First-principles data

At the r2SCAN+D4 level, monoclinic HgSCl [P21/m] shows a unit cell volume of 149.9 Å³ and a number of atoms in the cell of 6.

According to HSE06, Sr6Lu17AgO32 [Pm] has a cell volume V (Z = 1) of 772.2 Å³.

According to LAK, CrB-type YSi has a unit-cell volume of 176.3 Å³ and a number of atoms in the cell of 8.

At the PET-OMat-S+D3(BJ) (machine-learned potential) level, trigonal calcium magnesium arsenide (CaMg2As2) [P-3m1] shows a conventional cell volume (5 atoms) of 113.2 Å³.

At the PBEsol level, tetragonal Rh-Au compound Rh5Au [P4/mmm] shows a volume of the unit cell (6 atoms) of 84.54 Å³.

At the MACE-MPA-0 (machine-learned potential) level, orthorhombic W3GeSi5 [Imm2] shows a conventional cell volume of 248.0 Å³ and a number of atoms in the cell of 18.

At the r2SCAN level, triclinic copper arsenide (Cu13As2) [P-1] shows a unit cell volume of 183.6 Å³ and a number of atoms in the cell of 15.

According to r2SCAN, ZrP2 [Pnma] has a unit cell volume of 202.1 Å³, a number of formula units Z of 4 and a volume per atom of 16.84 Å³.

According to PET-MAD-S 1.6 (machine-learned potential), monoclinic sodium scandium fluoride (Na3ScF6) [P21/c] has a unit cell volume (Z = 2) of 257.1 Å³ and a volume per atom of 12.85 Å³.

At the MACE-MPA-0 (machine-learned potential) level, rhombohedral CsAcSSe [R3m] shows a unit-cell volume (hexagonal axes) of 451.4 Å³, a number of formula units Z of 3 and a volume per atom of 37.62 Å³.

At the SevenNet-0 (machine-learned potential) level, orthorhombic scandium aluminum tantalum oxide (ScAlTa2O8) [Imm2] shows a unit cell volume (24 atoms) of 273.3 Å³.

At the r2SCAN level, La3Pd6Ga2 [Im-3m] shows a cell volume of 892.8 Å³, a number of atoms in the cell of 44 and a volume per atom of 20.29 Å³.

At the r2SCAN level, monoclinic tungsten vanadium silicide (W2VSi3) [Cm] shows a unit cell volume (Z = 2) of 168.0 Å³ and a volume per atom of 14.00 Å³.

According to r2SCAN, Sn4HgS5 [R-3m] has a volume of the unit cell (hexagonal axes, 30 atoms) of 714.1 Å³.

According to GAM, monoclinic mercury bromide (HgBr3) [C2] has a volume of the conventional unit cell (16 atoms) of 620.9 Å³.

According to PET-OMAD-S (machine-learned potential), tetragonal Ti-W-Cu compound Ti2WCu [P4/mmm] has a volume of the conventional unit cell of 59.28 Å³ and a number of atoms in the cell of 4.